DFT results

monoclinic CdGeAsP (Cc), valence-band holes; HSE06 + spin-orbit coupling; maximum power factor divided by relaxation time at 300 K: 8.2 ×10¹⁰ W/(m K² s); maximum power factor divided by relaxation time at 600 K: 29 ×10¹⁰ W/(m K² s); maximum power factor divided by relaxation time at 900 K: 52 ×10¹⁰ W/(m K² s)
trigonal Ag₂ScInO₄ (P-3m1), valence-band holes; HSE06 + spin-orbit coupling; maximum power factor divided by relaxation time at 300 K: 37 ×10¹⁰ W/(m K² s); maximum power factor divided by relaxation time at 600 K: 65 ×10¹⁰ W/(m K² s); maximum power factor divided by relaxation time at 900 K: 85 ×10¹⁰ W/(m K² s)
Ga3AlSb4 (P-43m), holes; HSE06 + spin-orbit coupling; maximum power factor per unit relaxation time (PF/τ) for Seebeck magnitudes ≥ 100 μV/K at 600 K: 14 ×10¹⁰ W/(m K² s); maximum power factor per unit relaxation time (PF/τ) for Seebeck magnitudes ≥ 100 μV/K at 900 K: 29 ×10¹⁰ W/(m K² s)
pyrochlore Y₂Hf₂O₇, mobile electrons; r²SCAN + spin-orbit coupling; maximum power factor divided by relaxation time at 300 K: 3.3 ×10¹⁰ W/(m K² s); maximum power factor divided by relaxation time at 600 K: 8.7 ×10¹⁰ W/(m K² s); maximum power factor divided by relaxation time at 900 K: 15 ×10¹⁰ W/(m K² s)
rhombohedral ordered ZnSe₀.₇₅S₀.₂₅ (R3m), mobile electrons; r²SCAN + spin-orbit coupling; maximum power factor divided by relaxation time at 300 K: 1.5 ×10¹⁰ W/(m K² s); maximum power factor divided by relaxation time at 600 K: 4.2 ×10¹⁰ W/(m K² s); maximum power factor divided by relaxation time at 900 K: 7.4 ×10¹⁰ W/(m K² s)
NaBaBi (P-62m), electrons; r²SCAN + spin-orbit coupling (remark: The undoped crystal's own electrons and holes change the coefficient by 10 μV/K or more up to 10¹⁸ per cm³ at 900 K, and the second set's often at heavier doping and lower temperature too. Those values hang on the gap, and on giving electrons and holes the same relaxation time. r2SCAN usually makes a gap too narrow. HSE06 gives these bands a gap of 0.47 eV); maximum power factor per unit relaxation time (PF/τ) for Seebeck magnitudes ≥ 100 μV/K at 300 K: 1.1 ×10¹⁰ W/(m K² s)
tetragonal CaSn₂S₃ (I4/mmm), mobile electrons; HSE06 + spin-orbit coupling; maximum power factor per unit relaxation time (PF/τ) for Seebeck magnitudes ≥ 100 μV/K at 900 K: 37 ×10¹⁰ W/(m K² s)
tetragonal ordered Ba₀.₅Sr₀.₅CuSeF (P4mm), mobile electrons; HSE06 + spin-orbit coupling; maximum power factor per unit relaxation time (PF/τ) for Seebeck magnitudes ≥ 100 μV/K at 300 K: 2.4 ×10¹⁰ W/(m K² s)